First-principles data

MgAl2GeN4 in Cmc21; r²SCAN; cell volume (32 atoms): 352.3 Å³; volume per atom: 11.01 Å³
1T'-TaTe2 in C2/m; rev-vdW-DF2; cell volume (18 atoms): 474.7 Å³; volume per atom: 26.37 Å³
Hg2Zn in P-3m1; optB88-vdW (remark: doubtful: it relaxed to a cell whose proportions differ from the given one's by over 8%); cell volume: 71.69 Å³; number of atoms in the cell: 3; volume per atom: 23.90 Å³
RuCo5 in P-62m, hexagonal; r2SCAN+rVV10 (remark: doubtful); cell volume (6 atoms): 67.43 Å³
Cu3In3Sb2 in Pmm2, orthorhombic; GGA-PBE; cell volume (8 atoms): 184.3 Å³
kesterite copper cadmium germanium sulfide; GGA-PBEsol; cell volume: 310.6 Å³; number of formula units Z: 2
Pm3Er in P63/mmc; GGA-PBEsol; cell volume (8 atoms): 254.5 Å³
tantalum metal (Ta) in Im-3m, cubic; TPSS; cell volume (2 atoms): 35.92 Å³
TaWGe2Si2 in C2/m; PET-MAD-S 1.6 (machine-learned potential); cell volume: 176.1 Å³; number of atoms in the cell: 12
Ti5Co in P4/mmm, tetragonal; PET-OMat-S (machine-learned potential); cell volume (Z = 1): 94.91 Å³
La2CdSi in Pmmm; r²SCAN; cell volume: 110.7 Å³; number of formula units Z: 1
Ca3MgZr4(AsO4)8 in I-42m, tetragonal; B3LYP; cell volume (96 atoms): 1191 Å³; volume per atom: 12.41 Å³
MnRhCoAl in P-43m, cubic; r²SCAN; cell volume: 204.8 Å³; number of atoms in the cell: 16; volume per atom: 12.80 Å³
In3GaP4 in P3m1, trigonal; r²SCAN; cell volume: 389.6 Å³; number of formula units Z: 2; volume per atom: 24.35 Å³
Ag4Sc4CdIn3Al4 in Immm, orthorhombic; GGA-PBEsol; cell volume (Z = 2): 601.2 Å³
MgTi2Pt2 in P4/mbm, tetragonal; r²SCAN; cell volume (Z = 2): 168.5 Å³
Sc4P3S in Cmmm; GGA-PBEsol; cell volume (Z = 2): 285.5 Å³
InAl4P5 in R3m, rhombohedral; rev-vdW-DF2; cell volume (hexagonal axes): 654.5 Å³; number of formula units Z: 3
RbPSe6 in Pca21, orthorhombic; GGA-PBEsol; cell volume: 900.5 Å³; number of formula units Z: 4
tetragonal lithium manganese(III) oxide in I41/amd, tetragonal; r2SCANh; cell volume (Z = 8): 291.5 Å³; volume per atom: 9.110 Å³
Ra6AgS5 in Cmcm, orthorhombic; r2SCAN+rVV10; cell volume (Z = 4): 1737 Å³
Ba2ScC4 in I4/mmm, tetragonal; r²SCAN; cell volume: 281.4 Å³; number of formula units Z: 2
RbMg3ZnPAs2 in Pmm2, orthorhombic; LDA; cell volume: 182.8 Å³; number of formula units Z: 1
H2P2ZrO6 in P-3m1, trigonal; LDA; cell volume: 131.9 Å³; number of formula units Z: 1
C6GeSi5 in P3m1, trigonal; r²SCAN; cell volume (Z = 1): 131.7 Å³
Cd3Al2GaBi3Te3 in Cm, monoclinic; HSE; cell volume: 805.2 Å³; number of formula units Z: 2
BaNi3Ir2O12 in P-3, trigonal; r²SCAN; cell volume (Z = 1): 212.6 Å³
RhNi7 in Fm-3m; r²SCAN; cell volume (32 atoms): 353.7 Å³; volume per atom: 11.05 Å³
beta′-AgZn in Pm-3m; revTPSS; cell volume: 30.16 Å³; number of atoms in the cell: 2; volume per atom: 15.08 Å³
NaAgAl2Se4 in I-4, tetragonal; r2SCAN+rVV10; cell volume (Z = 2): 401.3 Å³
AuCu3-type ThSn3 in Pm-3m, cubic; optB86b-vdW; cell volume: 105.7 Å³; number of atoms in the cell: 4
Co2Al2Cu3 in I4mm, tetragonal; r²SCAN; cell volume (14 atoms): 165.4 Å³